Within the Boltzmann equation for a metal (on r2SCAN's electron-phonon coupling, with PBEsol's spin-orbit correction), orthorhombic Ta2Mo4C3N3 (space group Pmm2) (spin-orbit: if heavy) is found to have a r2SCAN electron-phonon resistivity at room temperature, SOC-corrected where applicable of 13.67 μΩ·cm, a phonon-limited resistivity at room temperature along the most conductive direction (r2SCAN, with any spin-orbit correction) of 8.97 μΩ·cm, a ratio of worst-direction to best-direction resistivity in r2SCAN, after any SOC correction of 6.21, an electron MFP at room temperature (r²SCAN, incl. SOC correction if any) of 25.9 nm, a Drude relaxation time at room temperature (r2SCAN, with any spin-orbit correction) of 46.4 fs and an electrical resistivity of a square nanowire 8 nm wide at room temperature (r2SCAN, with any SOC correction) of 16.3 μΩ·cm.